Computed values

With PET-MAD-S 1.6 (machine-learned potential), we obtain for Sr2LiAgP2 in Pmm2, #25 a unit cell volume of 276.5 Å³, a number of formula units Z of 2 and a volume per atom of 23.04 Å³.
With DFT-r2SCAN, we obtain for Mn5Fe2Co7 in P4/mmm, #123 a unit cell volume of 160.8 Å³ and a number of atoms in the cell of 14.
Calculations on Al2Ni in P-3m1 with DFT (LDA) yield a volume of the unit cell (3 atoms) of 39.48 Å³ and a volume per atom of 13.16 Å³.
Calculations on alpha-boric oxide with r2SCAN+rVV10 yield a volume of the unit cell of 133.2 Å³ and a number of formula units Z of 3.
Calculations on PtFe in R-3m, #166 with EAM (force field) yield a unit-cell volume (hexagonal axes, Z = 3) of 75.82 Å³.
With DFT-PBEsol, we obtain for NaCl-type hafnium monocarbide a unit-cell volume of 97.66 Å³ and a number of atoms in the cell of 8.
Calculations on La2CdPtO6 in R-3, #148 with DFT-r2SCAN yield a cell volume V (hexagonal axes) of 413.3 Å³ and a number of atoms in the cell of 30.
Calculations on CuAu-ordered GaAlAs2 with PET-MAD-S 1.6 (machine-learned potential) yield a unit cell volume of 91.54 Å³ and a number of formula units Z of 1.
With DFT-r2SCAN, we obtain for Be3Cu5S6Se2 in P3m1, #156 a unit cell volume of 269.3 Å³, a number of formula units Z of 1 and a volume per atom of 16.83 Å³.
With DFT-HSE06, we obtain for Zr4NiPdGe2Si2 in Cm, #8 a unit cell volume of 336.4 Å³, a number of atoms in the cell of 20 and a volume per atom of 16.82 Å³.
Calculations on Ti2MoRh in Fm-3m with DFT-PBEsol yield a unit-cell volume (16 atoms) of 234.3 Å³.
With DFT-r2SCAN, we obtain for Mn4Ta2O9 in P-3c1, #165 a unit cell volume of 347.7 Å³ and a number of atoms in the cell of 30.